r2SCAN+D3 run on Bi₂ZnB₂O₇ [Pba2, orthorhombic] finished: calculated band gap Eg = 2.95 eV [lab value: Bi2ZnB2O7 (phase not stated): band gap 3.03 eV]
GW (G0W0@r2SCAN) run on X2-Sc2SiO5 [C2/c], -0.75% biaxial strain in the (001) plane finished: calculated band gap Eg = 7.29 eV
HSE06 run on Ca₃MnO₄ [Pmmm, orthorhombic] finished: calculated band gap Eg = 4.37 eV
vdW-DF-cx run on BaSn₂O₃ [C2/c, monoclinic] finished: calculated band gap Eg = 1.18 eV
HSE06 run on InSbS [C2/m] finished: calculated band gap Eg = 1.41 eV
G0W0 with spin-orbit coupling run on Hg₂Al₄SnSiAs₈ [C2, monoclinic] finished: calculated band gap Eg = 1.47 eV
HSE06 run on MgIn₂SiP₄ [I4̄2m, tetragonal] finished: calculated band gap Eg = 2.40 eV
HSE06 run on Fe₃CoPd₂Ni₆ [P4mm, tetragonal], ε_biax = +0.5% in the (110) plane finished: calculated band gap Eg = 0.00 eV